Computed values

Calculations on Ni8Si2P [Immm, orthorhombic] with r²SCAN yield a resistivity times mean free path along worst axis of 20.4 ×10⁻¹⁶ Ω m².